compound	space group	case	method	remark	result
Br5 I1 Mo1 Rb2	No. 107	-	PBEsol	-	near-Fermi-level density of states (DOS, window half-width ≈ 0.4 eV) 0.397 states/eV per atom; spin polarization near the Fermi level 98.36 %; largest local magnetic moment (spin contribution) 1.534 Bohr magnetons
C<sub>7</sub>H<sub>4</sub>N<sub>2</sub>O<sub>2</sub>Se	No. 4	-	r2SCAN+rVV10	-	shear modulus of elasticity 6.7 GPa; modulus of elasticity in tension 17.5 GPa; lateral contraction ratio ν 0.30; density 2.04 g/cm³; bulk modulus B 13.9 GPa; A^U 2.2
ε-TiO	-	-	HISS	-	near-Fermi-level density of states (DOS, window half-width ≈ 0.4 eV) 0.060 states/eV per atom
Mg3 Sc2 Zr1	No. 123	-	r2SCAN	-	electric field gradient V<sub>zz</sub> at Sc -0.71 ×10²¹ V/m²; quadrupole asymmetry parameter for scandium 0.00; absolute value of the nuclear quadrupole coupling constant of scandium 3.77 MHz; position of the highest-frequency peak in the scandium NQR spectrum 0.808 MHz; electric field gradient V<sub>zz</sub> at Zr 1.94 ×10²¹ V/m²; quadrupole asymmetry parameter for zirconium 0.00
non-crystalline zinc tungsten germanium oxide (Zn<sub>0.62</sub>W<sub>0.2</sub>Ge<sub>0.18</sub>O<sub>1.58</sub>)	-	-	r2SCAN+rVV10	a learned potential made the glass; this method failed its lab check; its conductivities tend to be low	κ<sub>AF</sub>(300 K) 0.644 W m⁻¹ K⁻¹; thermal diffusivity α at 300 K 0.261 mm²/s
Bi1 C1 Ti2	No. 194	-	r2SCAN	-	ħω_p (intraband, unscreened) 5.09 eV; minimum unscreened plasma energy over polarizations 3.02 eV; lowest bulk plasmon energy 16.06 eV; plasmonic figure of merit −ε′/ε″ at 633 nm 0.15; solar energy absorption of an opaque layer 41 %; daylight transmission at 10 nm thickness 29 %
Rh2AgIn	P4/mmm	on the lattice of Rh2ZnIn	SCAN+rVV10	-	near-Fermi-level density of states (DOS, window half-width ≈ 0.2 eV) 0.847 states/eV per atom; Fermi velocity averaged over the Fermi surface 3.846 10⁵ m/s
non-crystalline silicon titanium lanthanum zirconium oxide (Si<sub>0.51</sub>Ti<sub>0.25</sub>La<sub>0.18</sub>Zr<sub>0.06</sub>O<sub>1.91</sub>)	-	-	r2SCAN with HSE06's shift	a learned potential made the glass	theoretical E<sub>g</sub> (Tauc) 4.66 eV; n (λ = 633 nm) 1.826
ordered YSc<sub>0.5</sub>Ga<sub>0.5</sub>N<sub>2</sub>	No. 47	fixed Y<sub>2</sub>ScInN<sub>4</sub> cell	r2SCAN	-	minimum optical phonon frequency ω<sub>min</sub> at the Γ point (imaginary modes negative) -241.0 1/cm
Ca2 O6 Ti1 W1	No. 14	-	r2SCAN+U	-	volume 12 Å3/atom
Hg1 O7 P2 Pd1	No. 15	evaluated at temperature T = 300 K	r2SCAN	-	volumetric specific heat at constant volume 1.99 MJ/(m³ K)
BaCeCl5	C2/c	-	r2SCAN+U	-	E<sub>f</sub> -2.8 eV atom⁻¹
As2 Co2 Pr1	No. 139	-	r2SCAN	4f moments left out	d(log moment)/d(log volume) 0.91; bulk modulus B 101 GPa
O1 Pd2 Zr6	No. 14	-	r2SCAN	-	electric field gradient V<sub>zz</sub> at O -1.91 ×10²¹ V/m²; quadrupole asymmetry parameter for oxygen 0.80; absolute value of the nuclear quadrupole coupling constant of oxygen 1.18 MHz; position of the highest-frequency peak in the oxygen NQR spectrum 0.323 MHz
BaMnP2S8	P-3	-	r2SCAN	-	volume 22 Å3/atom
Cr1 Rh1 V2	No. 123	-	r2SCAN	-	perceptual lightness L* 80; redness (a*) 1; CIE 1976 b* coordinate -1; CIELAB chroma C* 2
Ag3 Si1	No. 25	-	LDA	-	near-Fermi-level density of states (DOS, window half-width ≈ 0.2 eV) 0.297 states/eV per atom; Fermi velocity averaged over the Fermi surface 9.289 10⁵ m/s
S2 V1	No. 164	-	r2SCAN+rVV10	-	single-layer total magnetization 1 μB per formula unit; monolayer thickness excluding van der Waals radii 2.85 angstrom; layer strain upon isolation from the bulk -0.3 %; d<sub>interlayer</sub> (bulk) 5.75 angstrom; min. interlayer contact length 3.46 angstrom
Hf2MnTe4	C2/m	-	PBEsol+DMFT	-	max. long-lived d moment (PM state) 3.861 Bohr magnetons; largest unscreened (instantaneous) d-shell local moment 3.932 Bohr magnetons
CeCr4S8	R-3m	-	r2SCAN	-	magnetic moment per atom 0.5 Bohr magnetons per atom
monoclinic SmAg(C₂O₄)(SO₄)·2H₂O	P2₁/c, no. 14	-	r2SCAN+rVV10	-	average Ag Bader charge 0.74 e; average Sm Bader charge 2.35 e; average H Bader charge 0.64 e; average C Bader charge 1.76 e; average S Bader charge 4.09 e; average O Bader charge -1.33 e
CuZrF<sub>6</sub>·4H<sub>2</sub>O	No. 14	-	r2SCAN+rVV10	-	energy above the hull (EAH) 8 meV/atom; cohesive energy per atom 4.23 eV atom⁻¹; density 2.90 g/cm³
Nd4MgIr	F-43m	-	r2SCAN	-	ħω_p (intraband, unscreened) 1.68 eV; lowest bulk plasmon energy 11.91 eV; plasmonic figure of merit −ε′/ε″ at 633 nm 0.14; solar energy absorption of an opaque layer 39 %; daylight transmission at 10 nm thickness 22 %; ⟨ε<sub>2</sub>^inter⟩ (800–2500 nm) 50
Ag4Cu	Pmmm	(110) surface, 9.1 Å film	HSE06	-	E<sub>vac</sub> − E<sub>F</sub> 4.3 eV